DFT results

Task: estimate the SevenNet-0 (machine-learned potential) result for Eu$_{3}$InO (Pm$\bar{3}$m).
Answer: unit cell volume 129.1 Å³ and number of atoms in the cell 5

Q: What does DFT (LDA) give for NaCl-type SnP?
A: The unit cell volume (Z = 4) is 164.6 Å³ and the volume per atom is 20.57 Å³.